At the r2SCAN level, BaH6IrNa (F-43m, no. 216) shows an electron Frohlich coupling of 3.40, an electron polaron binding of 103 meV, an electron polaron mass of 1.3 m_e and a mean longitudinal polar phonon of 29 meV. At the r2SCAN level, Co2Ge2NSr2 (C2/m, no. 12) shows an elastic constant (C11) of 74.4 GPa, an elastic constant (C12) of 54.0 GPa, an elastic constant (C13) of 33.8 GPa, an elastic constant (C22) of 127 GPa, an elastic constant (C23) of 21.3 GPa and an elastic constant (C33) of 159 GPa. According to HSE06, AlNi5 (Cmmm, no. 65) has a calculated band gap of 0.00 eV. At the r2SCAN level, AuInS2 (P6_3/mmc, no. 194) shows a nearest neighbours (Au–S) of 2.28 Å and a nearest neighbours (In–S) of 2.63 Å. According to r²SCAN+rVV10, rhenium sulfide selenide (P-1, no. 2) has a hole mass (at 16° from the normal to the ac plane) of 0.80 m_e, a hole mass (at 21° from c) of 1.2 m_e and a hole mass (at 23° from [101]) of 2.7 m_e. At the r2SCAN level, O9PdV3 (C2/c, no. 15) shows a mean Bader charge (Pd) of 1.52 e, a mean Bader charge (V) of 2.29 e and a mean Bader charge (O) of -0.93 e. At the r2SCAN level, H6Sc2W (Fm-3m, no. 225) shows a cohesive energy with spin-orbit coupling of 3.74 eV/atom. At the r²SCAN + SOC level, skutterudite rhodium triantimonide (remark: The undoped crystal's own electrons and holes change the coefficient by 10 μV/K or more up to 10¹⁸ per cm³ at 300 K, up to 10¹⁹ at 600 K and up to 10¹⁹ at 900 K, and the second set's often at heavier doping and lower temperature too. Those values hang on the gap, and on giving electrons and holes the same relaxation time. HSE06 gives these bands a gap of 0.09 eV) shows a undoped conductivity over relaxation time (300 K) of 0.45 ×10¹⁸ per Ω m s, a undoped conductivity over relaxation time (600 K) of 1.7 ×10¹⁸ per Ω m s and a undoped conductivity over relaxation time (900 K) of 3.4 ×10¹⁸ per Ω m s. According to r2SCAN, Ir2PdV2 (P4/mbm, no. 127) has an electrons per atom (filled shells, V 3d) of 3.8, a band centre from the Fermi level (filled shells, V 3d) of -2.45 eV, an electrons per atom (filled shells, Ir 5d) of 7.9, a band centre from the Fermi level (filled shells, Ir 5d) of -3.80 eV, an electrons per atom (filled shells, Pd 4d) of 9.3 and a band centre from the Fermi level (filled shells, Pd 4d) of -2.90 eV. According to r²SCAN+SOC, LaPdSn2 (Cmcm, no. 63) has a density of states within about 0.2 eV of the Fermi level of 0.420 states/eV per atom. According to r2SCAN, ScSn (Cmcm, no. 63) has a density of 5.724 g/cm³, a mean distance to the nearest neighbour of 2.935 Å, a lattice constant a of 4.246 Å, a lattice constant b of 10.82 Å, a lattice constant c of 4.132 Å and a mean distance from the Sn site to its 9 nearest neighbours of 3.039 Å. At the r²SCAN+rVV10 level, As5La6Sb (C2/m, no. 12) shows a states at the Fermi level of 0.029 per eV per atom. According to r2SCAN, Au3Ga3Y (P2_1/m, no. 11) has an energy of formation of -0.53 eV/atom. At the r2SCAN level, lanthanum heptatantalate (P-6c2, no. 188) (at 300 kelvin) shows a lattice thermal conductivity within one 100 nm grain (a) of 1.2 W/(m K), a lattice thermal conductivity within one 100 nm grain (b) of 1.2 W/(m K) and a lattice thermal conductivity within one 100 nm grain (c) of 2.0 W/(m K). According to r²SCAN+SOC, Pd_Ag (next to 4 Ag and 8 Al) in Ag3Al5 (P-4m2, no. 115) (1 out of 12) has a density of states within about 0.4 eV of the Fermi level of 0.348 states/eV per atom. According to PET-OMAD-S (machine-learned potential), InMg2Sr (F-43m, no. 216) has a bulk modulus of 32 GPa. At the r²SCAN+rVV10 shifted to the HSE06 gap level, K2CdZnCl6 (R-3) shows a refractive index at 589 nm (across c) of 1.82 and a refractive index at 589 nm (along c) of 1.81. At the r²SCAN with HSE06 band edges level, N_O in BBi3O9Te (P6_3, no. 173) (Wyckoff site 6c, atomic coordinates 0.12, 0.58, 0.72) shows a transition level above valence band (+3/+2) of 0.67 eV, a transition level below conduction band (+3/+2) of 3.36 eV, a transition level above valence band (0/-1) of 1.20 eV and a transition level below conduction band (0/-1) of 2.83 eV. At the r²SCAN shifted to the HSE06 gap level, scheelite holmium orthovanadate shows a refractive index at long wavelengths of 2.17, an electronic permittivity of 4.72, a refractive index at 589 nm of 2.24, a birefringence at long wavelengths of 0.120, a birefringence at 589 nm of 0.134 and a Abbe number of 25. According to rev-vdW-DF2, 1T-PtS2 (P-3m1) (+3.38% shear strain between [1-100] and [0001]) has a calculated smallest direct gap of 0.613 eV. According to MACE-MPA-0 (machine-learned potential), N_C (site 2 of 3) in ordered Hf0.25Ti0.75MoC2 (P-1, no. 2) (1 out of 24) has a substitution energy of -1.64 eV. According to r²SCAN+rVV10, Fr2PoSe2 (Cmc21) has an energy above hull of 16 meV/atom, a density of 6.21 g/cm³ and a formation energy with spin-orbit coupling of -0.896 eV/atom. According to HSE06 + SOC, Hg2Se3Zn (Cc, no. 9) has a undoped conductivity over relaxation time (third, 300 K) of 0.00011 ×10¹⁸ per Ω m s, a undoped conductivity over relaxation time (third, 600 K) of 0.033 ×10¹⁸ per Ω m s and a undoped conductivity over relaxation time (third, 900 K) of 0.26 ×10¹⁸ per Ω m s. According to r2SCAN, Cs2GdYO4 (P-3m1) has an energy above hull of 2 meV/atom, a cohesive energy of 5.46 eV/atom and a density of 6.37 g/cm³.